r²SCAN gives BeMgGeSiAs4 (I-4) a wavenumber of the lowest-lying optical phonon at the Brillouin zone centre (negative if imaginary) of 95.57 cm^-1. r2SCAN+rVV10 predicts that Bi2GeS5 (C2/m) has a crystal density of 5.54 g/cc and a cohesive energy Ec of 3.38 eV per atom. r2SCAN+rVV10 gives NiCsPS4 (I4/mcm) an electron effective mass in the ab plane of 1.3 m₀ and an electron effective mass along [001] of 1.0 m₀. r²SCAN gives Al18Ir19Si24 (I4/mmm) a crystal density of 8.66 g/cc, a cohesive energy Ec of 5.77 eV per atom and a density of states at the Fermi level of 0.30 per eV per atom. r²SCAN predicts that CaMg3Si3O10 (P-1) has a m*h (4° off [1−11]) of 5.6 m₀ and a m*h (15° off [11−1]) of 26 m₀. HSE06 + spin-orbit coupling predicts that ordered In0.5Al0.5As (R3m) has a ni at 900 K of 4.8e+15 per cm³. r²SCAN gives ScAu2Zn2 (I4/mmm) a principal EFG component Vzz at the Sc site of 3.94 ×10²¹ V/m², a scandium electric field gradient (EFG) asymmetry parameter of 0.00, a magnitude of CQ(Sc) of 20.9 MHz, a frequency of the uppermost Sc NQR line of 4.49 MHz, a principal EFG component Vzz at the Zn site of -3.00 ×10²¹ V/m² and a zinc electric field gradient (EFG) asymmetry parameter of 0.00. r²SCAN predicts that TiPuCaO6 (P-31c) has an effective density of states for holes at T = 300 K of 1.2e+21 per cm³, an energy separation to the next valence band of the same spin of 0.00 eV and a depth of the opposite-spin valence-band top below the VBM of 1.12 eV. r2SCAN+D3(BJ) gives a freestanding sheet of ordered PtSe1.5Te0.5 (P2_1/m) (3 layers) a cleavage energy Ecl of 0.53 J/m^2. HSE gives CdMgRbCsSb2 (Pmm2) (1 + 1 superlattice) a vt (polycrystal) of 1.605 km/s and a ΘD (elastic) of 160.5 K. r2SCAN+U predicts that GeVF5 (C2/c) has a calculated smallest valence-to-conduction band separation at the same k-point of 1.42 eV. r²SCAN gives NaInGeO4 (I-4) a wavenumber of the lowest-lying optical phonon at the Brillouin zone centre (negative if imaginary) of 132.9 cm^-1, a mean electronic dielectric constant ε∞ of 2.892, a zero-frequency electronic refractive index (directional average) of 1.701 and a refractive index difference ne − no of 0.068.